DFT results

Calculations on Cd8Zr3TiO16 (P2, monoclinic) with r2SCAN yield an E_onset (α = 10 μm⁻¹) of 3.484 eV, a reflectance at 589 nm of 14.40 %, a RI at 589 nm of 2.223, a k at 589 nm of 0.000, a RI at 193 nm of 1.996 and a k at 193 nm of 1.036.
Experiment gives unstrained KNbO3 (Amm2) a refractive index of 2.2 (single crystal, at 633 nm). Calculations on cubic perovskite KNbO3 (-1% strain applied along the [001] axis) with r2SCAN yield an E_onset (α = 10 μm⁻¹) of 2.841 eV, a reflectance at 589 nm of 19.98 %, a RI at 589 nm of 2.617, a k at 589 nm of 0.000 and a RI at 193 nm of 1.259.
With r2SCAN, we obtain for MgCd3SeTe3 (P3m1) (-3.6% biaxial strain in the (0001) plane) an E_onset (α = 10 μm⁻¹) of 2.895 eV, a reflectance at 589 nm of 23.06 %, a RI at 589 nm of 2.840, a k at 589 nm of 0.138, a RI at 193 nm of 1.848 and a k at 193 nm of 2.131.
Calculations on Ti3Si4C7 (R3m) (at 4.5 GPa) with PBEsol yield an E_onset (α = 10 μm⁻¹) of 1.241 eV, a reflectance at 589 nm of 36.72 %, a RI at 589 nm of 3.858, a k at 589 nm of 0.886, a RI at 193 nm of 2.455 and a k at 193 nm of 1.943.